DFT results

Calculations on AmHP4O12 [#2] with r2SCAN yield a field gradient Vzz (H) of 3.00 ×10²¹ V/m², a field gradient's asymmetry (H) of 0.11, a quadrupole coupling size (H) of 0.207 MHz and a highest NQR line (H) of 0.161 MHz.

Calculations on SnBi3Se6 [#11] with r2SCAN+rVV10 yield a field gradient Vzz (Sn) of 2.27 ×10²¹ V/m² and a field gradient's asymmetry (Sn) of 0.48.

With r2SCAN, we obtain for In3Cu2Ca [#63] a field gradient Vzz (Ca) of 1.53 ×10²¹ V/m², a field gradient's asymmetry (Ca) of 0.57, a quadrupole coupling size (Ca) of 1.51 MHz, a highest NQR line (Ca) of 0.312 MHz, a field gradient Vzz (Cu) of -1.54 ×10²¹ V/m² and a field gradient's asymmetry (Cu) of 0.44.

With r2SCAN, we obtain for Ce3AsS5Cl2 [#9] a field gradient Vzz (As) of -16.7 ×10²¹ V/m², a field gradient's asymmetry (As) of 0.06, a quadrupole coupling size (As) of 126 MHz and a highest NQR line (As) of 63.0 MHz.

Calculations on Gd7Cs2SiCl18 [#148] with r2SCAN+rVV10 yield a field gradient Vzz (Cs) of -1.02 ×10²¹ V/m², a field gradient's asymmetry (Cs) of 0.25, a quadrupole coupling size (Cs) of 0.084 MHz, a highest NQR line (Cs) of 0.018 MHz, a field gradient Vzz (Si) of 0.55 ×10²¹ V/m² and a field gradient's asymmetry (Si) of 0.25.

Calculations on AlGaRh [#107] with r2SCAN yield a field gradient Vzz (Rh) of -4.42 ×10²¹ V/m², a field gradient's asymmetry (Rh) of 0.00, a field gradient Vzz (Ga) of -4.75 ×10²¹ V/m², a field gradient's asymmetry (Ga) of 0.00, a quadrupole coupling size (Ga) of 19.6 MHz and a highest NQR line (Ga) of 9.82 MHz.

Calculations on SrMnGaP [P4/nmm] with r2SCAN+rVV10 yield a field gradient Vzz (P) of -0.88 ×10²¹ V/m² and a field gradient's asymmetry (P) of 0.00.

With r2SCAN+U, we obtain for Co3O5F [P2/m] a field gradient Vzz (F) of -13.9 ×10²¹ V/m² and a field gradient's asymmetry (F) of 0.48.

With r2SCAN, we obtain for Ba2ZrTaS6 [P21/c] a field gradient Vzz (Ba) of 3.43 ×10²¹ V/m², a field gradient's asymmetry (Ba) of 0.77, a quadrupole coupling size (Ba) of 19.6 MHz and a highest NQR line (Ba) of 10.7 MHz.

Calculations on Al3IrSc3Si2 [#189] with r2SCAN yield a field gradient Vzz (Sc) of 1.54 ×10²¹ V/m², a field gradient's asymmetry (Sc) of 0.85, a quadrupole coupling size (Sc) of 8.19 MHz, a highest NQR line (Sc) of 1.62 MHz, a field gradient Vzz (Al) of -2.50 ×10²¹ V/m² and a field gradient's asymmetry (Al) of 0.65.

Calculations on SrZnS2 [Pnma] with r2SCAN yield a field gradient Vzz (Sr) of -3.73 ×10²¹ V/m², a field gradient's asymmetry (Sr) of 0.92, a quadrupole coupling size (Sr) of 27.5 MHz, a highest NQR line (Sr) of 4.26 MHz, a field gradient Vzz (Zn) of -6.01 ×10²¹ V/m² and a field gradient's asymmetry (Zn) of 0.04.

With r2SCAN, we obtain for Sc8CoSn2 [Immm] a field gradient Vzz (Co) of 5.03 ×10²¹ V/m², a field gradient's asymmetry (Co) of 0.43, a quadrupole coupling size (Co) of 51.1 MHz, a highest NQR line (Co) of 10.7 MHz, a field gradient Vzz (Sn) of -4.83 ×10²¹ V/m² and a field gradient's asymmetry (Sn) of 0.03.